{"formula": "trigonal VSnS3Se", "sg": "P3m1", "xc": "rVV10", "formation enthalpy [eV/atom]": -0.43}
{"formula": "FeB-type LaSi", "sg": "Pnma", "xc": "vdW-DF2", "formation enthalpy [eV/atom]": -0.57, "experiment": "formation enthalpy = -130 kJ/mol (298 K)"}
{"formula": "monoclinic Al3Ti2Hf4C3", "sg": "C2/c", "xc": "r2SCAN", "formation enthalpy [eV/atom]": -0.77}
{"formula": "trigonal Ni3Ru3Mo4", "sg": "P3m1", "xc": "r2SCAN", "formation enthalpy [eV/atom]": 0.24}
{"formula": "pre-perovskite TiPbO3", "xc": "r2SCAN", "formation enthalpy [eV/atom]": -2.54, "experiment": "TiPbO3 (distorted CaTiO3 type, P4mm): formation enthalpy = -286.5 kcal/mol (298 K)"}
{"formula": "rhombohedral Cr7Ta6", "sg": "R-3m", "xc": "r2SCAN", "formation enthalpy [eV/atom]": 0.06}
{"formula": "orthorhombic Sn2CaS5", "sg": "Pmmn", "xc": "r2SCAN+rVV10", "formation enthalpy [eV/atom]": -0.89}
{"formula": "rhombohedral ZrPa2KP4", "sg": "R-3m", "xc": "r2SCAN", "formation enthalpy [eV/atom]": -1.28}
{"formula": "cubic Ga5Y3O12", "sg": "Ia-3d", "xc": "r2SCAN", "formation enthalpy [eV/atom]": -2.81}
{"formula": "tetragonal Mg4BaGe3", "sg": "P4/mmm", "xc": "r2SCAN", "formation enthalpy [eV/atom]": -0.49}
{"formula": "K2CdSn", "sg": "Cmcm", "xc": "WC", "remark": "doubtful: it includes the strain energy of another functional's geometry", "formation enthalpy [eV/atom]": -0.21}
{"formula": "triclinic Ti2Zr13", "sg": "P-1", "xc": "r2SCAN", "formation enthalpy [eV/atom]": 0.02}
{"formula": "B19 TiAu", "sg": "Pmma", "xc": "r2SCAN", "formation enthalpy [eV/atom]": -0.48}
{"formula": "C13H16N4O4S", "sg": "P-1", "xc": "r2SCAN+rVV10", "formation enthalpy [eV/atom]": -0.21}
{"formula": "orthorhombic AlGa3Sb4", "sg": "Amm2", "xc": "r2SCAN+D3(BJ)-ATM", "formation enthalpy [eV/atom]": -0.22}
{"formula": "GaAlB2As4", "sg": "Pm", "xc": "PBEsol", "formation enthalpy [eV/atom]": 0.03}
{"formula": "triclinic IrRuTe6", "sg": "P-1", "xc": "r2SCAN+rVV10", "formation enthalpy [eV/atom]": -0.21}
{"formula": "triclinic C9H13Cl2N3O", "sg": "P-1", "xc": "r2SCAN+rVV10", "formation enthalpy [eV/atom]": -0.27}
{"formula": "tetragonal Ir4Ni5Si4", "sg": "I4/m", "xc": "r2SCAN", "formation enthalpy [eV/atom]": -0.44}
{"formula": "RbHg2AlSe4", "sg": "I222", "xc": "r2SCAN+rVV10", "formation enthalpy [eV/atom]": -0.78}
{"formula": "CuPdF4", "sg": "P21/c", "xc": "r2SCAN+rVV10", "formation enthalpy [eV/atom]": -1.57}
{"formula": "monoclinic Na3Cu(NO3)(P2O7)·3H2O", "sg": "P2_1/m", "xc": "r2SCAN+U", "formation enthalpy [eV/atom]": -1.63}
{"formula": "monoclinic ZrUK2S6", "sg": "P2_1/c", "xc": "r2SCAN+rVV10", "formation enthalpy [eV/atom]": -1.55}
{"formula": "YCuS2", "sg": "R-3m", "xc": "r2SCAN", "formation enthalpy [eV/atom]": -1.55}